DFT results

1. InAlP2 in P-4m2, no. 115, -3.6% strain along [100], no Poisson relaxation: DFT-PBEsol mean nearest-neighbour (NN) spacing 2.387 Å, smallest first-neighbour distance of indium 2.495 Å, maximum first-shell In–neighbour separation r_max 2.504 Å
2. LiLaP2Se6 in R3, no. 146: r2SCAN+D4 E_f -0.89 eV atom⁻¹
3. rubidium cyanate in P4/nmm, no. 129: DFT-r2SCAN V/N 18.9 Å3/atom
4. LaAu2ZnSi in I4mm, no. 107: DFT-r2SCAN calculated bandgap 0.00 eV
5. La2Pt2InSnGe2 in Pmmn, no. 59: DFT-r2SCAN theoretical density 9.46 g/cc, energy above the lowest-energy combination of other phases 13 meV atom⁻¹, crystal binding energy relative to isolated atoms 5.05 eV atom⁻¹, D(EF) 0.44 per eV per atom
6. Ba2TaO3N in Cmme, no. 67: DD-r2SCANH with spin-orbit coupling offset of the lowest direct gap above the band gap computed with DD-r²SCANH 0.00 eV
7. LuPd3 in Pm-3m, no. 221, neutral v_{Lu}, 32-atom supercell, Lu-rich conditions: MACE-MPA-0 (machine-learned potential) E_f 5.10 eV
8. GeSiO4 in Cmmm, +3% uniaxial strain along [010], other dimensions held: DFT-PBE static dielectric constant ε0 18.5
9. platinum diphosphide in C2/c, no. 15: DFT-r2SCAN theoretical density 8.40 g/cc, crystal binding energy relative to isolated atoms 4.83 eV atom⁻¹; vs experiment: PtP2 (Pa-3): density = 9.01 g/cm³ (298 K)
10. Li8PtO6 in R-3, no. 148: DFT-PBEsol electron effective mass 2.99 m₀
11. FeZrCl6 in P-31c: r2SCAN+rVV10 calculated direct band gap 1.19 eV
12. PdAuCd2 in Fm-3m, no. 225: DFT-PBEsol theoretical density 12.65 g/cc, D(EF) 0.31 per eV per atom
13. Th2BeAlSi2 in Imm2, no. 44: phonons alone in r2SCAN, at 300 K r2SCAN electron mean free path at 300 K 9.1 nm
14. Ca2Zr3Ni5Sb5 in Imm2, no. 44: DFT-PBE theoretical density 6.89 g/cc, energy above the lowest-energy combination of other phases -13 meV atom⁻¹, crystal binding energy relative to isolated atoms 4.69 eV atom⁻¹, D(EF) 0.31 per eV per atom
15. K3AgO2 in P4_2/mcm, no. 132: DFT-r2SCAN theoretical density 3.55 g/cc, crystal binding energy relative to isolated atoms 2.89 eV atom⁻¹; vs experiment: K3AgO2 (P212121): density = 3.45 g/cm³ (single crystal)
16. PdSiBr8 in P-1, no. 2: r2SCAN+rVV10 theoretical density 4.30 g/cc, energy above the lowest-energy combination of other phases 25 meV atom⁻¹, crystal binding energy relative to isolated atoms 2.67 eV atom⁻¹
17. MgP2H4 in P-4m2, no. 115: G0W0 from r2SCAN calculated smallest vertical QP gap minus fundamental QP gap (G₀W₀ without e–h interaction) 0.19 eV
18. Ba4FeO5 in Pmmm, no. 47: r2SCAN+U+rVV10 E_f -2.61 eV atom⁻¹
19. TmIr3B in Pm-3m, no. 221: DFT-PBE theoretical density 16.96 g/cc, energy above the lowest-energy combination of other phases -5 meV atom⁻¹, D(EF) 0.49 per eV per atom
20. germanium dioxide in I4_1/amd, no. 141: revPBE+D3(BJ) calculated bandgap 2.19 eV; vs experiment: GeO2 (rutile, P42/mnm): band gap = 4.68 eV
21. CuFe2O4 in P1: DFT-r2SCAN V/N 10.5 Å3/atom
22. Ba2FeRuO6 in Fm-3m, no. 225, u: 5.2, double counting: following, kelvin: 600: PBEsol+DMFT at 600 K with U = 5.2 eV DMFT magnetic-ion character of the band-edge states (lesser of the two edge values, 0 if there is no gap or a broad band defines it) 4 %
23. delafossite CuRhO2 in R-3m, no. 166, +1.6% biaxial strain in (0001), no Poisson relaxation: optB88-vdW strain energy Es 5.867 meV atom⁻¹, average in-plane stress (tensile positive) 4.682 GPa
24. Au2BrCl in Pmmn, no. 59: r2SCAN+rVV10 V/N 25.8 Å3/atom